Computed values

Task: estimate the a search for other structures (r2SCAN, from learned potentials' guesses) result for Ta2OsSi (space group P4_2/n).
Answer: energy above this phase of the most stable alternative polymorph from a structure search 42 meV per atom